First-principles data

Within r²SCAN, SrMgGa in C2/m is found to have a bulk modulus K of 32 GPa. YHfPt₄Ga₂ in P6̄m2, no. 187 was studied in PBEsol, where its bulk modulus K equals 167 GPa. Ca₂CoAl₄Ge₂ in I4/mmm, no. 139 was studied in r²SCAN, where its bulk modulus K equals 75 GPa. Within r²SCAN, Sr₃MnN₃ in Cmcm, no. 63 is found to have a bulk modulus K of 78 GPa. Within PET-OMat-S (machine-learned potential), Ta₃VCrN₅ in R3m, no. 160 is found to have a bulk modulus K of 263 GPa. Within r²SCAN, Er(HSO₄)₃-II is found to have a bulk modulus K of 28 GPa. Within r²SCAN, AlCrRhO₆ in P4₂nm, no. 102 is found to have a bulk modulus K of 239 GPa. SrIrCu in Imma, no. 74 was studied in r²SCAN, where its bulk modulus K equals 104 GPa.